compound & space group & method & result \\
\hline
InAsO$_{4}$ & No. 141 & MACE-MPA-0+D3(BJ) (machine-learned potential) & cell volume (Z = 4) 299.1 Å³ \\
Sr3Mg2Li2As4 & P-3m1 & r²SCAN+rVV10 & cell volume (11 atoms) 264.9 Å³; volume per atom 24.08 Å³ \\
CuAs$_{4}$Br & No. 2 & r2SCAN & cell volume 304.1 Å³; number of atoms in the cell 12 \\
lithium copper arsenide (Li$_{2}$CuAs) & No. 216 & r2SCAN & cell volume 208.7 Å³; number of formula units Z 4 \\
Ti9W2O24 & P21 & r²SCAN+U & cell volume (70 atoms) 752.5 Å³; volume per atom 10.75 Å³ \\
potassium sodium neptunium oxide (K$_{3}$NaNp$_{2}$O$_{9}$) & No. 164 & r2SCAN & cell volume (Z = 1) 232.8 Å³ \\
TaS & Fm-3m & r2SCAN & cell volume (Z = 4) 125.6 Å³ \\
FePt & Imma & r2SCAN & cell volume (32 atoms) 445.1 Å³ \\
intermetallic RuIr & No. 129 & PBEsol & cell volume 54.79 Å³; number of atoms in the cell 4 \\
calcium hafnium nitride (CaHf$_{2}$N$_{2}$) & No. 166 & r2SCAN & cell volume (hexagonal axes, Z = 6) 458.1 Å³ \\
RbZn$_{2}$BO$_{3}$Cl$_{2}$ & No. 155 & vdW-DF3-opt1 & cell volume (hexagonal axes) 567.9 Å³; number of atoms in the cell 27; volume per atom 21.03 Å³ \\
rock-salt LaS & No. 225 & PBEsol & cell volume 195.5 Å³; number of formula units Z 4; volume per atom 24.44 Å³ \\
intermetallic TiNiAl & No. 194 & HSE06 & cell volume 81.47 Å³; number of formula units Z 2 \\
InSbS$_{2}$ & No. 123 & PBEsol+D3(BJ) & cell volume (4 atoms) 86.89 Å³ \\
Ti$_{4}$CN$_{3}$ & No. 12 & GFN1-xTB (tight binding) & cell volume (Z = 2) 149.7 Å³; volume per atom 9.359 Å³ \\
aluminum gallium telluride (AlGaTe$_{5}$) & No. 82 & TM & cell volume (14 atoms) 422.7 Å³ \\
intermetallic VCrPt$_{2}$ & No. 123 & PET-OMat-S (machine-learned potential) & cell volume (12 atoms) 166.4 Å³ \\
Al3Sn & I4/mmm & r2SCAN & cell volume 149.8 Å³; number of atoms in the cell 8 \\
MnCu2In & Fm-3m & PBEsol & cell volume 225.7 Å³; number of formula units Z 4; volume per atom 14.11 Å³ \\
rubidium platinum phosphide (Rb$_{4}$PtP$_{2}$) & No. 12 & MACE-MPA-0 (machine-learned potential) & cell volume (14 atoms) 545.5 Å³; volume per atom 38.96 Å³ \\
titanium osmium germanide (TiOs$_{2}$Ge) & No. 225 & HSE06 & cell volume 223.0 Å³; number of formula units Z 4 \\
double perovskite K$_{2}$AgSbCl$_{6}$ & - & r2SCAN & cell volume (Z = 4) 1182 Å³; volume per atom 29.56 Å³ \\
zirconium niobium nitride (Zr$_{3}$Nb$_{11}$N) & No. 123 & r2SCAN & cell volume 269.1 Å³; number of atoms in the cell 15 \\
barium strontium silicide (BaSrSi) & No. 216 & PBEsol & cell volume 460.2 Å³; number of atoms in the cell 12 \\
niobium vanadium nitride (Nb$_{2}$VN$_{5}$) & No. 63 & r2SCAN & cell volume (32 atoms) 385.9 Å³ \\
sodium bismuth oxide (NaBiO$_{2}$) & No. 43 & optB86b-vdW & cell volume 487.0 Å³; number of atoms in the cell 32 \\
intermetallic HfTa$_{2}$Nb$_{2}$ & No. 12 & LDA & cell volume 177.5 Å³; number of atoms in the cell 10; volume per atom 17.75 Å³ \\
orthorhombic SmCrO$_{3}$ & - & r²SCAN0 & cell volume (20 atoms) 223.0 Å³; volume per atom 11.15 Å³ \\
Ca$_{4}$Ir$_{2}$RuPtN$_{4}$ & No. 69 & PBEsol & cell volume 762.9 Å³; number of formula units Z 4; volume per atom 15.89 Å³ \\
BiAlCu$_{6}$ & Pmm2, #25 & PBE & cell volume (8 atoms) 116.9 Å³ \\
rhodium germanide (RhGe) & No. 62 & revTPSS & cell volume (Z = 4) 117.7 Å³ \\
SrMnO3 & I4/mcm & PBEsol & cell volume (Z = 4) 215.0 Å³; volume per atom 10.75 Å³ \\